r2SCAN run on B4C4Nb7 [No. 71] finished: vibrational free energy (50 K) = 77 meV/atom, vibrational free energy (100 K) = 77 meV/atom, vibrational free energy (200 K) = 70 meV/atom, vibrational free energy (298 K) = 57 meV/atom, vibrational free energy (600 K) = -16 meV/atom, vibrational free energy (1000 K) = -166 meV/atom
r2SCAN+U run on Ba3CaFe2O9 [No. 194] finished: vibrational free energy (50 K) = 58 meV/atom, vibrational free energy (100 K) = 56 meV/atom, vibrational free energy (200 K) = 44 meV/atom, vibrational free energy (298 K) = 25 meV/atom, vibrational free energy (600 K) = -73 meV/atom, vibrational free energy (1000 K) = -259 meV/atom
r2SCAN run on F6SiSn [No. 15] finished: vibrational free energy (50 K) = 62 meV/atom, vibrational free energy (100 K) = 59 meV/atom, vibrational free energy (200 K) = 47 meV/atom, vibrational free energy (298 K) = 26 meV/atom, vibrational free energy (600 K) = -73 meV/atom, vibrational free energy (1000 K) = -260 meV/atom
r2SCAN run on Bi2O10Se3 [No. 15] finished: vibrational free energy (50 K) = 63 meV/atom, vibrational free energy (100 K) = 60 meV/atom, vibrational free energy (200 K) = 46 meV/atom, vibrational free energy (298 K) = 24 meV/atom, vibrational free energy (600 K) = -79 meV/atom, vibrational free energy (1000 K) = -272 meV/atom
r2SCAN+rVV10 run on Au3Bi2FrK2 [No. 166] finished: vibrational free energy (50 K) = 10 meV/atom, vibrational free energy (100 K) = -2 meV/atom, vibrational free energy (200 K) = -43 meV/atom, vibrational free energy (298 K) = -96 meV/atom, vibrational free energy (600 K) = -302 meV/atom, vibrational free energy (1000 K) = -635 meV/atom
r2SCAN run on Sc5Si3 [No. 193] finished: vibrational free energy (50 K) = 41 meV/atom, vibrational free energy (100 K) = 39 meV/atom, vibrational free energy (200 K) = 26 meV/atom, vibrational free energy (298 K) = 4 meV/atom, vibrational free energy (600 K) = -107 meV/atom, vibrational free energy (1000 K) = -312 meV/atom
r2SCAN run on PtSSi [No. 29] finished: vibrational free energy (50 K) = 51 meV/atom, vibrational free energy (100 K) = 49 meV/atom, vibrational free energy (200 K) = 38 meV/atom, vibrational free energy (298 K) = 19 meV/atom, vibrational free energy (600 K) = -81 meV/atom, vibrational free energy (1000 K) = -271 meV/atom
r2SCAN run on Cs2GaLi3O4 [No. 72] finished: vibrational free energy (50 K) = 58 meV/atom, vibrational free energy (100 K) = 55 meV/atom, vibrational free energy (200 K) = 42 meV/atom, vibrational free energy (298 K) = 21 meV/atom, vibrational free energy (600 K) = -81 meV/atom, vibrational free energy (1000 K) = -272 meV/atom